First-principles data

Q: What does DFT-PBEsol give for RuO2 (P42/mnm)?
A: The ρλ along the c-axis is 11.07 10⁻¹⁶ Ω m².

Task: estimate the DFT-PBEsol result for Mg2 Ni3 P1 (R-3m, no. 166).
Answer: ρλ along the c-axis 5.972 10⁻¹⁶ Ω m²

Q: What does DFT-r2SCAN give for Ni1 Zr2 (I4/mcm, no. 140)?
A: The ρλ along the c-axis is 17.39 10⁻¹⁶ Ω m².

Task: estimate the DFT-PBEsol result for Ni2 P2 Y1 (I4/mmm, no. 139).
Answer: ρλ along the c-axis 12.89 10⁻¹⁶ Ω m²

Task: estimate the DFT-PBEsol result for As1 Nb1 Si1 (P4/nmm, no. 129) (6 GPa).
Answer: ρλ along the c-axis 42.28 10⁻¹⁶ Ω m²

Task: estimate the DFT-r2SCAN result for As1 Mo1 Si1 (P4/nmm, no. 129).
Answer: ρλ along the c-axis 15.02 10⁻¹⁶ Ω m²

Task: estimate the DFT-PBEsol result for Be (P63/mmc, no. 194) (5 GPa).
Answer: ρλ along the c-axis 25.34 10⁻¹⁶ Ω m²

Task: estimate the DFT-r2SCAN result for C2 Hf1 Mo1 V1 (R3m, no. 160) (cell parameters taken from TiVMoC2).
Answer: ρλ along the c-axis 15.36 10⁻¹⁶ Ω m²

Q: What does DFT-PBE give for α-Mg?
A: The ρλ along the c-axis is 8.833 10⁻¹⁶ Ω m².

Task: estimate the DFT-PBEsol result for Ge4 V1 W1 (P4/mmm, no. 123).
Answer: ρλ along the c-axis 41.91 10⁻¹⁶ Ω m²

Q: What does AM05 give for delta-TiH2 ((001) plane strained biaxially by +2%)?
A: The ρλ along the c-axis is 14.15 10⁻¹⁶ Ω m².

Q: What does DFT-PBEsol give for rutile OsO2 ((001) plane strained biaxially by +2%)?
A: The ρλ along the c-axis is 11.82 10⁻¹⁶ Ω m², the energy difference ΔE with respect to the unstrained lattice is 12.08 meV atom⁻¹ and the mean in-plane normal stress in the tension-positive convention is 8.371 GPa.